| Compound | Symmetry | Method | Result |
|---|---|---|---|
| CuAgPt$_2$ | P4mm, No. 99 | PET-OMAD-S (machine-learned potential) | volume of the conventional unit cell (Z = 1) 57.84 Å³ |
| TlRb$_3$CsBr$_5$ | P1, No. 1 | HSE06 | volume of the conventional unit cell 431.3 Å³; number of atoms in the cell 10 |
| TiFe$_2$SrBa$_2$O$_8$ | P4/mmm, No. 123 | r2SCAN+U | volume of the conventional unit cell 185.4 Å³; number of formula units Z 1 |
| AlPSiS | P3m1, No. 156 | PET-OMat-S+D3(BJ) (machine-learned potential) | volume of the conventional unit cell 81.22 Å³; number of formula units Z 1 |
| NbO$_2$Cl$_2$ | P$\bar{1}$, No. 2 | r2SCAN+D4 | volume of the conventional unit cell 187.4 Å³; number of atoms in the cell 10; volume per atom 18.74 Å³ |
| SnNiIn$_2$ | Fm$\bar{3}$m, No. 225 | PBEsol | volume of the conventional unit cell (16 atoms) 329.4 Å³; volume per atom 20.58 Å³ |
| LiNa$_3$Rb$_2$H$_6$ | C2, No. 5 | r2SCAN+D3(BJ) | volume of the conventional unit cell (Z = 2) 397.9 Å³; volume per atom 16.58 Å³ |
| Cr6FeCoB4 | Amm2 | PBEsol | volume of the conventional unit cell 213.0 Å³; number of atoms in the cell 24 |
| AlLuSi$_2$O$_7$ | C2, No. 5 | PBEsol | volume of the conventional unit cell (Z = 2) 237.6 Å³ |
| Te-I | - | r2SCAN+D3(BJ) | volume of the conventional unit cell 101.4 Å³; number of atoms in the cell 3 |
| tetragonal MoB | - | revTPSS | volume of the conventional unit cell 164.0 Å³; number of formula units Z 8 |
| Eu$_4$KF$_{10}$ | I4/m, No. 87 | r2SCAN | volume of the conventional unit cell (Z = 2) 483.3 Å³; volume per atom 16.11 Å³ |
| KCsSe | F$\bar{4}$3m, No. 216 | MS2 | volume of the conventional unit cell 532.7 Å³; number of atoms in the cell 12 |
| GaAuO$_2$ | R$\bar{3}$m, No. 166 | PET-OMAD-S (machine-learned potential) | volume of the conventional unit cell (hexagonal axes) 143.4 Å³; number of atoms in the cell 12 |
| VSSe | P$\bar{6}$m2, No. 187 | PBE+D3(BJ) | volume of the conventional unit cell (6 atoms) 103.4 Å³ |
| CuPt4Ni3 | I4/mmm | PBEsol | volume of the conventional unit cell 207.1 Å³; number of atoms in the cell 16 |